Q: What does PET-OMat-S (machine-learned potential) give for LaAu4 intermetallic (space group No. 139)?
A: The cell volume V is 221.2 Å³ and the number of atoms in the cell is 10.

Q: What does PBE+U give for iron zirconium oxide (FeZrO3) (space group No. 161)?
A: The cell volume V (hexagonal axes) is 362.7 Å³ and the number of formula units Z is 6.

Task: estimate the r²SCAN result for WIr3 (space group Pm-3m).
Answer: unit-cell volume 57.96 Å³ and number of atoms in the cell 4

Task: estimate the DFT-LDA result for MgCdZnTe2Se (space group C2).
Answer: volume of the conventional unit cell 696.4 Å³ and number of atoms in the cell 24

Task: estimate the GGA-PBEsol result for V2CuGa (space group P21/m).
Answer: volume of the unit cell 103.7 Å³ and number of formula units Z 2

Task: estimate the LAK result for scandium barium tantalum oxide (ScBa2TaO6) (space group No. 25).
Answer: unit cell volume (Z = 1) 145.0 Å³

Task: estimate the r2SCAN+U result for cesium scandium chromium fluoride (Cs2ScCrF6) (space group No. 225).
Answer: unit cell volume 703.6 Å³, number of atoms in the cell 40 and volume per atom 17.59 Å³

Task: estimate the HSE result for cesium potassium selenide (CsKSe) (space group No. 129).
Answer: unit cell volume (6 atoms) 262.9 Å³ and volume per atom 43.82 Å³

Q: What does r²SCAN give for InTa3N6 (space group P-31m)?
A: The volume of the conventional unit cell (Z = 1) is 135.2 Å³ and the volume per atom is 13.52 Å³.

Task: estimate the r2SCAN+rVV10 result for C9H10N2 (space group No. 4).
Answer: unit cell volume (42 atoms) 372.1 Å³

Task: estimate the LAK result for ruthenium cobalt nickel silicide (RuCoNi2Si8) (space group No. 10).
Answer: cell volume (12 atoms) 162.1 Å³

Task: estimate the BEEF-vdW result for ZrSc2Ti3Sn3 (space group Amm2).
Answer: conventional cell volume 384.2 Å³ and number of formula units Z 2

Q: What does GFN1-xTB (tight binding) give for InP (space group P-6m2)?
A: The volume of the conventional unit cell (Z = 1) is 41.62 Å³ and the volume per atom is 20.81 Å³.

Task: estimate the SevenNet-0 (machine-learned potential) result for TiNiCu4Al2 (space group Pmmm) (remark: doubtful: it relaxed to a cell whose proportions differ from the given one's by over 8%).
Answer: volume of the unit cell 102.7 Å³, number of atoms in the cell 8 and volume per atom 12.83 Å³

Task: estimate the r²SCAN result for fergusonite praseodymium niobate.
Answer: unit cell volume (Z = 4) 329.0 Å³

Task: estimate the CHGNet 0.3.0 (machine-learned potential) result for rock-salt GaP (space group Fm-3m).
Answer: unit-cell volume (8 atoms) 137.2 Å³

Task: estimate the optB88-vdW result for chalcopyrite cadmium tin phosphide.
Answer: unit cell volume 425.8 Å³ and number of formula units Z 4

Task: estimate the r²SCAN result for technetium aluminum silicide (Tc2Al2Si) (space group No. 164).
Answer: conventional cell volume 78.75 Å³, number of atoms in the cell 5 and volume per atom 15.75 Å³

Task: estimate the GGA-PBEsol result for CsRbLiAlH6 (space group No. 156).
Answer: unit cell volume (10 atoms) 148.9 Å³

Q: What does GGA-PBEsol give for Nb2SiAs (space group No. 194)?
A: The volume of the conventional unit cell (Z = 2) is 137.0 Å³ and the volume per atom is 17.13 Å³.

Task: estimate the r²SCAN result for Ti3NS3 (space group P21/m).
Answer: unit cell volume 210.7 Å³ and number of formula units Z 2

Q: What does HSE give for Ba16Hf3ZrTi12O48 (space group No. 107)?
A: The unit-cell volume (160 atoms) is 2114 Å³.

Task: estimate the r²SCAN result for lithium cadmium silicide (Li3CdSi) (space group No. 63).
Answer: conventional cell volume (Z = 4) 316.0 Å³ and volume per atom 15.80 Å³

Task: estimate the PET-OMat-S (machine-learned potential) result for NbW2RuC4 (space group Cmm2).
Answer: conventional cell volume 169.7 Å³ and number of atoms in the cell 16

Q: What does GGA-PBE give for LuYSn6 intermetallic (space group No. 123)?
A: The cell volume V is 208.5 Å³ and the number of formula units Z is 1.

Task: estimate the r²SCAN result for MoPdPt6 intermetallic (space group No. 123).
Answer: cell volume 121.4 Å³ and number of formula units Z 1

Task: estimate the HSE result for scandium zirconium nitride (ScZrN) (space group No. 156).
Answer: unit cell volume 48.40 Å³, number of formula units Z 1 and volume per atom 16.13 Å³

Task: estimate the r²SCAN result for MgCdPt2In2 (space group P-4m2).
Answer: conventional cell volume 128.3 Å³ and number of atoms in the cell 6

Task: estimate the GGA-PBEsol result for PtNi3Ge2 (space group P4mm).
Answer: cell volume 76.76 Å³, number of atoms in the cell 6 and volume per atom 12.79 Å³

Task: estimate the GGA-PBEsol result for Rb (space group I4/mmm).
Answer: unit-cell volume (2 atoms) 172.0 Å³

Q: What does r²SCAN give for MgTi3Co4 intermetallic (space group No. 166)?
A: The unit cell volume (hexagonal axes, Z = 3) is 317.3 Å³ and the volume per atom is 13.22 Å³.

Task: estimate the r²SCAN result for Zn(CN)2 (space group P-43m).
Answer: unit cell volume (Z = 2) 203.8 Å³